DFT results

SrLa2PbO6 in R-3 / HSE06+BSE (remark: doubtful) / binding energy of the lowest direct exciton 1.006 eV / energy of the lowest bright exciton 3.908 eV / refractive index at 589 nm with excitons 2.095